PSbO4 [Cmmm]; LDA; unit cell volume: 130.0 Å³; number of atoms in the cell: 12
lanthanum calcium oxoborate (Ca4LaO(BO3)3) [Cm]; r2SCAN; cell volume V (36 atoms): 464.0 Å³; volume per atom: 12.89 Å³
BaSrCa5Bi2SiO6 [Cmcm]; r2SCAN; unit cell volume (Z = 4): 1354 Å³
Ti3Nb2Ge3 [P63/mcm]; LDA; volume of the conventional unit cell: 256.2 Å³; number of formula units Z: 2
La4O4SeS [C2/m]; PBEsol; conventional cell volume: 393.3 Å³; number of atoms in the cell: 20
Mn4FePtNi4 [P4mm]; HISS; cell volume V (10 atoms): 133.7 Å³
HfSnO4 [Cmmm]; HSE06; cell volume V: 148.0 Å³; number of formula units Z: 2; volume per atom: 12.33 Å³
Na2ZnSnSe4 [Fmm2]; r2SCAN; cell volume (96 atoms): 2310 Å³; volume per atom: 24.06 Å³
MnHfO3 [R3c]; r2SCAN+U; volume of the unit cell (hexagonal axes, Z = 6): 361.5 Å³
YHf2Ir3 [P4/mmm]; r2SCAN; conventional cell volume: 110.1 Å³; number of formula units Z: 1
aluminum monophosphide (AlP) [P4_2/mnm]; SevenNet-0 (machine-learned potential); cell volume V (Z = 4): 170.3 Å³; volume per atom: 21.29 Å³
YSc6InN8 [Pm]; SevenNet-l3i5 (machine-learned potential); unit cell volume: 194.4 Å³; number of formula units Z: 1